Computed values

DFT (r2SCAN) predicts that ScZrCoRh (F-43m) has a nearest neighbours (Sc–Co) of 2.79 Å, a nearest neighbours (Zr–Co) of 2.79 Å and a nearest neighbours (Zr–Rh) of 2.79 Å.

DFT (r2SCAN) predicts that Cs1 O8 Ru1 S2 (R-3, no. 148) has a nearest neighbours (S–O) of 1.45 Å, a nearest neighbours (Ru–O) of 2.05 Å and a nearest neighbours (Cs–O) of 3.08 Å.

r2SCAN+U predicts that Mn2ZrTaO8 (Cmmm) has a nearest neighbours (Mn–O) of 1.94 Å, a nearest neighbours (Ta–O) of 1.96 Å and a nearest neighbours (Zr–O) of 2.07 Å.

r2SCAN+rVV10 gives Na$_4$CP$_2$O$_7$·2H$_2$O (P-4, no. 81) a nearest neighbours (H–O) of 0.97 Å, a nearest neighbours (C–O) of 1.23 Å, a nearest neighbours (P–O) of 1.51 Å and a nearest neighbours (Na–O) of 2.28 Å.

DFT (r2SCAN) gives Y3Zn3Ga (Imm2) a nearest neighbours (Zn–Ga) of 2.51 Å, a nearest neighbours (Zn–Zn) of 2.56 Å, a nearest neighbours (Y–Zn) of 3.03 Å and a nearest neighbours (Y–Ga) of 3.05 Å.

DFT (r2SCAN) predicts that Ge2 Nb1 Ru3 (P4/mmm, no. 123) has a nearest neighbours (Ru–Ge) of 2.57 Å and a nearest neighbours (Nb–Ru) of 2.77 Å.

DFT (r2SCAN) predicts that Ni1 Pd3 (I4/mmm, no. 139) has a nearest neighbours (Ni–Pd) of 2.71 Å and a nearest neighbours (Pd–Pd) of 2.71 Å.

DFT (r2SCAN) gives Mn3As (Cmcm) a nearest neighbours (Mn–As) of 2.54 Å.

r2SCAN+rVV10 predicts that Cl1 Np1 O2 (P2$_1$/m, no. 11) has a nearest neighbours (Np–O) of 2.02 Å and a nearest neighbours (Np–Cl) of 2.78 Å.

DFT (r2SCAN) predicts that arsenopyrite-type RhSb$_2$ has a nearest neighbours (Rh–Sb) of 2.60 Å.

DFT (r2SCAN) gives Gd1 Sc1 Zn4 (P6/mmm, no. 191) a nearest neighbours (Zn–Zn) of 2.51 Å, a nearest neighbours (Sc–Zn) of 2.91 Å and a nearest neighbours (Gd–Zn) of 3.20 Å.

r2SCAN+U predicts that Ce1 Cr1 Cs1 O4 (Imma, no. 74) has a nearest neighbours (Cr–O) of 2.06 Å, a nearest neighbours (Ce–O) of 2.27 Å and a nearest neighbours (Cs–O) of 2.60 Å.

DFT (r2SCAN) predicts that EuHg3 (P63/mmc) has a nearest neighbours (Hg–Hg) of 3.18 Å and a nearest neighbours (Eu–Hg) of 3.29 Å.

DFT (r2SCAN) gives Li1 O3 Ta1 (P-1, no. 2) a nearest neighbours (Ta–O) of 1.92 Å and a nearest neighbours (Li–O) of 2.05 Å.

DFT (r2SCAN) predicts that Ga1 Sb1 Ta6 (Pm-3, no. 200) has a nearest neighbours (Ta–Ta) of 2.60 Å, a nearest neighbours (Ta–Ga) of 2.92 Å and a nearest neighbours (Ta–Sb) of 2.92 Å.

DFT (r2SCAN) gives Ba3Pd4Zn4 (I-43m) a nearest neighbours (Pd–Zn) of 2.51 Å and a nearest neighbours (Ba–Zn) of 3.29 Å.

r2SCAN+rVV10 predicts that C$_6$H$_{10}$Ba$_2$O$_{12}$S$_2$ (P2$_1$/m, no. 11) has a nearest neighbours (H–O) of 0.97 Å, a nearest neighbours (H–C) of 1.08 Å, a nearest neighbours (C–O) of 1.31 Å, a nearest neighbours (C–C) of 1.39 Å, a nearest neighbours (O–S) of 1.46 Å and a nearest neighbours (Ba–O) of 2.71 Å.

DFT (r2SCAN) gives Ag6 Au1 Sn2 (C2/c, no. 15) a nearest neighbours (Ag–Ag) of 2.74 Å, a nearest neighbours (Ag–Sn) of 2.84 Å and a nearest neighbours (Au–Sn) of 2.89 Å.

DFT (r2SCAN) gives La8RhIr3Au4 (R-3m) a nearest neighbours (La–Ir) of 2.90 Å, a nearest neighbours (La–Rh) of 2.91 Å and a nearest neighbours (La–Au) of 3.17 Å.

DFT (r2SCAN) predicts that Co5 Zn1 (C2/m, no. 12) has a nearest neighbours (Co–Co) of 2.41 Å and a nearest neighbours (Co–Zn) of 2.53 Å.

DFT (r2SCAN) gives Ag5 F12 Pd2 (P-1, no. 2) a nearest neighbours (Pd–F) of 1.95 Å and a nearest neighbours (Ag–F) of 2.15 Å.

DFT (r2SCAN) predicts that Sr3Th3NpN8 (R-3m) has a nearest neighbours (Np–N) of 2.19 Å, a nearest neighbours (Th–N) of 2.47 Å and a nearest neighbours (Sr–N) of 2.73 Å.

r2SCAN+U gives Mo1 O6 Sc1 Sn1 (P4$_2$nm, no. 102) a nearest neighbours (Mo–O) of 1.93 Å, a nearest neighbours (Sn–O) of 2.04 Å and a nearest neighbours (Sc–O) of 2.07 Å.

r2SCAN+rVV10 predicts that FrRb2Ag3P2 (R-3m) has a nearest neighbours (Ag–P) of 2.45 Å, a nearest neighbours (Rb–P) of 3.45 Å and a nearest neighbours (Fr–Rb) of 3.88 Å.